formula; space group; method; remark; result
Ni3AgSn2Sb; Cm; WC; -; cell volume (14 atoms) 239.9 Å³
Rh2TaHf; P-1; PBEsol; -; "cell volume 132.5 Å³; number of atoms in the cell 8"
MgAuAg3; Cmcm; MACE-MPA-0 (machine-learned potential); -; "cell volume 359.4 Å³; number of atoms in the cell 20"
α-Ti; P6_3/mmc; PET-MAD-S 1.6 (machine-learned potential); -; "cell volume 34.89 Å³; number of atoms in the cell 2"
Sc2B; P-3m1; r2SCAN; -; "cell volume (Z = 2) 104.8 Å³; volume per atom 17.47 Å³"
CuInSeS; Cc; PBEsol; -; "cell volume 357.4 Å³; number of formula units Z 4"
Zr2Nb3Sc; P-62m; r2SCAN+SOC; -; "cell volume 124.0 Å³; number of atoms in the cell 6"
Ba2CN2Cl2; C2/m; r2SCAN; -; cell volume (14 atoms) 348.1 Å³
L21 InCu2Ho; -; MACE-MPA-0 (machine-learned potential); -; cell volume (16 atoms) 295.5 Å³
Cu5InP; P4/mmm; PBEsol; -; cell volume (7 atoms) 94.00 Å³
In3BiPAs3; Amm2; PBE; -; "cell volume 495.9 Å³; number of atoms in the cell 16"
TiN; P63/mmc; r2SCAN; -; "cell volume 114.8 Å³; number of formula units Z 6"
MgS; P6_3mc; PBE; -; "cell volume 277.2 Å³; number of atoms in the cell 12"
Cs2PdCl6; Fm-3m; r2SCAN; -; cell volume (36 atoms) 1094 Å³
ZnCd2MgO4; Cm; MACE-MPA-0 (machine-learned potential); -; "cell volume 231.2 Å³; number of atoms in the cell 16"
VCo2Ge; Fm-3m; r2SCAN; -; "cell volume 187.5 Å³; number of atoms in the cell 16"
Sb2S2Te; I4/mmm; PBE; -; "cell volume (Z = 2) 259.2 Å³; volume per atom 25.92 Å³"
Fe2LuO4; R-3m; r2SCAN0; -; "cell volume (hexagonal axes) 251.8 Å³; number of atoms in the cell 21"
LiKSiF6; P-31c; r2SCAN+rVV10; -; cell volume (Z = 2) 238.3 Å³
Ni2Cu; C2/c; r2SCAN; -; cell volume (Z = 4) 129.6 Å³
Sr2FeNbO6; I4/m; PBEsol; not the ground state; "cell volume 247.4 Å³; number of atoms in the cell 20; volume per atom 12.37 Å³"
FeLi3F6; R3; PBE+U; -; "cell volume (hexagonal axes) 312.9 Å³; number of atoms in the cell 30"
Mg3CdS2Se2; Cmm2; RPBE; -; "cell volume 422.4 Å³; number of formula units Z 2"
Al9Ir3Gd2; Cmcm; r2SCAN; -; "cell volume (Z = 4) 933.5 Å³; volume per atom 16.67 Å³"